First-principles data

| Formula | Space group | Theory | Result |
|---|---|---|---|
| SrPtCuGe2 | I-4m2, tetragonal | r²SCAN | states at Fermi level with spin-orbit coupling 0.46 per eV per atom |
| SrIr2GeSi | P4/nmm | r²SCAN | states at Fermi level with spin-orbit coupling 0.44 per eV per atom |
| Y2Sc2CSb2 | I4/mmm, tetragonal | r²SCAN | states at Fermi level with spin-orbit coupling 0.56 per eV per atom |
| Pd6AuBi | P4/mmm, tetragonal | r²SCAN | states at Fermi level with spin-orbit coupling 0.72 per eV per atom |
| Sc3Mg3Pd2Pt | P-62m, hexagonal | r²SCAN | states at Fermi level with spin-orbit coupling 0.72 per eV per atom |
| YPdPb | P-62m, hexagonal | r²SCAN | states at Fermi level with spin-orbit coupling 0.32 per eV per atom |
| Sc2MgHfN | P4/mmm, tetragonal | r²SCAN | states at Fermi level with spin-orbit coupling 0.41 per eV per atom; cohesive energy with spin-orbit coupling 4.95 eV/atom |
| TaNiCuAl | F-43m, cubic | r²SCAN | states at Fermi level with spin-orbit coupling 0.44 per eV per atom; cohesive energy with spin-orbit coupling 5.17 eV/atom |
| Mg2Zr3PdPt2Al | Amm2, orthorhombic | r²SCAN | states at Fermi level with spin-orbit coupling 0.56 per eV per atom |
| Li2CdSb | Fm-3m, cubic | r²SCAN | states at Fermi level with spin-orbit coupling 0.24 per eV per atom |
| Pd2RhTe6 | P-31m, trigonal | r2SCAN+rVV10 | states at Fermi level with spin-orbit coupling 0.32 per eV per atom |
| Ti2Pt2Au | P4/mbm | r²SCAN | states at Fermi level with spin-orbit coupling 0.69 per eV per atom |